{"formula": "interface between WSi2 and Cd2SeTe(110)", "xc": "DFT-r2SCAN", "specific interfacial energy [J/m^2]": 1.93}
{"formula": "interface between ZrNi2Ga and Si(110)", "xc": "DFT-r2SCAN", "specific interfacial energy [J/m^2]": -0.01}
{"formula": "NiAs on AlGaN2(10-10)", "xc": "DFT-r2SCAN", "specific interfacial energy [J/m^2]": 1.86}
{"formula": "interface between Ta2AlC and O-terminated diamond(001)", "xc": "DFT-r2SCAN", "specific interfacial energy [J/m^2]": -3.30}
{"formula": "interface between WIr and GaP(001)", "xc": "DFT-r2SCAN", "specific interfacial energy [J/m^2]": 1.14}
{"formula": "interface between MoIr3 and Ge(111)", "xc": "DFT-r2SCAN", "specific interfacial energy [J/m^2]": 0.96}
{"formula": "interface between YGe and SiGe(110)", "xc": "DFT-r2SCAN", "specific interfacial energy [J/m^2]": 0.744}
{"formula": "interface between Ag3In and AlN(0001)", "xc": "DFT-r2SCAN", "specific interfacial energy [J/m^2]": 1.72}
{"formula": "interface between CaSi and BeTe(110)", "xc": "DFT-r2SCAN", "specific interfacial energy [J/m^2]": -1.17}
{"formula": "interface between Sc2Pt and CdSe(0001)", "xc": "DFT-r2SCAN", "specific interfacial energy [J/m^2]": -1.39}
{"formula": "C49-TiSi2 on Si(001), with segregated S", "xc": "DFT-r2SCAN", "specific interfacial energy [J/m^2]": 1.05}
{"formula": "interface between BaGe6 and Si(110)", "xc": "DFT-r2SCAN", "specific interfacial energy [J/m^2]": 0.41}